Simulation summary

crystal, symmetry, theory, volume [Å3/atom]
hexagonal In4SnC2S, P-6m2, WC, 18.6
LiSc2Ti2N5, P42/n, HSE06, 10.1